crystal  functional  remark  result
Al(111)–IrO2(101) (rutile structure) interface  r2SCAN+rVV10  this method failed its lab check  W_sep 4.11 J m⁻²; work of adhesion (lesser of the work of separation and twice the metal surface energy) 2.06 J m⁻²; Young–Dupré contact angle 0 °
SrSe(100) (Fm-3m)/PbSe(100) (Fm-3m) junction, fit 2  r2SCAN+rVV10  -  W_sep 0.424 J m⁻²; closest atomic contact across the interface 3.13 Å; dipole-induced potential shift at the interface -0.477 eV
BN(0001) (P63/mmc)/HfO2(10-1) (P21/c) junction  r2SCAN+rVV10  -  W_sep 0.503 J m⁻²; closest atomic contact across the interface 1.53 Å; dipole-induced potential shift at the interface 0.678 eV
P6/mmm LaCu2(0001) on Pm-3m ScPd3(111)  r2SCAN+rVV10  -  W_sep 3.01 J m⁻²; closest atomic contact across the interface 2.43 Å; contact potential difference (CPD) -0.196 eV
Cu2ZnGeTe4(001) (I-4)/InP(100) (F-43m) junction  r2SCAN+rVV10  -  W_sep 1.61 J m⁻²; closest atomic contact across the interface 2.24 Å; dipole-induced potential shift at the interface 0.970 eV
NaHF2(01-12) (R-3m)/GaAs(110) (F-43m) junction  r2SCAN+rVV10  -  W_sep 0.230 J m⁻²; closest atomic contact across the interface 2.03 Å; dipole-induced potential shift at the interface -0.614 eV
Al(100) (Fm-3m)/LaYO3(100) (Pnma) junction  r2SCAN+rVV10  this method failed a lab check: work of separation  W_sep 1.37 J m⁻²
ZrO2(100) (P42/nmc)/FeAs2(010) (Pnnm) junction  r2SCAN+rVV10  -  W_sep 0.391 J m⁻²; closest atomic contact across the interface 1.82 Å; dipole-induced potential shift at the interface -1.96 eV
TiO2(100) (P42/mnm)/CrN(100) (Fm-3m) junction  r2SCAN+rVV10  -  W_sep 1.62 J m⁻²; closest atomic contact across the interface 1.93 Å; dipole-induced potential shift at the interface 1.53 eV
Nb5N6(10-10) (P63/mcm)/PbTe(100) (Fm-3m) junction  r2SCAN+rVV10  this method failed a lab check: work of separation  W_sep 1.74 J m⁻²
Pt(100) (Fm-3m)/NdGa2(10-11) (P6/mmm) junction, fit 4  r2SCAN+rVV10  -  W_sep 4.34 J m⁻²; closest atomic contact across the interface 2.41 Å; contact potential difference (CPD) 1.88 eV
AgGaTe2(110) (I-42d)/GeTe(11-20) (R3m) junction  r2SCAN+rVV10  -  W_sep 0.64 J m⁻²; closest atomic contact across the interface 2.66 Å; dipole-induced potential shift at the interface -0.05 eV